crystal & space group & theory & result \\
\hline
AlTlBi2O6 & No. 123 & CHGNet 0.3.0 (machine-learned potential) & unit cell volume (10 atoms) 134.7 Å³; volume per atom 13.47 Å³ \\
Sc3InP & Pm-3m & r2SCAN meta-GGA & unit cell volume 116.3 Å³; number of atoms in the cell 5 \\
fcc aluminium & - & DFT-LDA & unit cell volume (4 atoms) 63.21 Å³ \\
Ag4HClBr2 & No. 10 & r²SCAN+D4 & unit cell volume (Z = 1) 155.5 Å³ \\